Simulation summary

crystal  symmetry  functional  result  measured
beta-La2WO6  -  r²SCAN  energy above the convex hull 7 meV per atom; E_coh 6.92 eV atom⁻¹; ρ 7.40 g/cm3; ΔHf (incl. SOC) -3.261 eV atom⁻¹  La2WO6 (phase not stated): formation enthalpy -2807 kJ/mol
SrCa2Po3  Immm  r2SCAN+rVV10  energy above the convex hull 9 meV per atom; E_coh 3.95 eV atom⁻¹; ρ 6.10 g/cm3; ΔHf (incl. SOC) -1.555 eV atom⁻¹  -
YVS3  Pnma, #62  r²SCAN  energy above the convex hull 31 meV per atom; E_coh 5.32 eV atom⁻¹; ρ 4.07 g/cm3  -
Cs2ThBr4Cl2  C2/m, #12  r2SCAN+rVV10  energy above the convex hull 6 meV per atom; E_coh 4.07 eV atom⁻¹; ρ 4.54 g/cm3; ΔHf (incl. SOC) -2.241 eV atom⁻¹  -
PbAl2S4  Cccm  r²SCAN  energy above the convex hull 12 meV per atom; E_coh 4.24 eV atom⁻¹; ρ 3.95 g/cm3; ΔHf (incl. SOC) -1.081 eV atom⁻¹  PbAl2S4 (tetragonal): density 4.08 g/cm³ (X-ray density)
PtP2Br8  C2/m, #12  r2SCAN+rVV10  energy above the convex hull 0.0 meV per atom; E_coh 2.70 eV atom⁻¹; ρ 4.17 g/cm3; ΔHf (incl. SOC) -0.408 eV atom⁻¹  -
CaLaAuTe3  Cmcm  r2SCAN+rVV10  energy above the convex hull 86 meV per atom; E_coh 4.34 eV atom⁻¹; ρ 6.82 g/cm3; ΔHf (incl. SOC) -1.369 eV atom⁻¹  -
LiTlOsCl6  P-31c, #163  r2SCAN+rVV10  energy above the convex hull 58 meV per atom; E_coh 3.38 eV atom⁻¹; ρ 4.33 g/cm3; ΔHf (incl. SOC) -1.089 eV atom⁻¹  -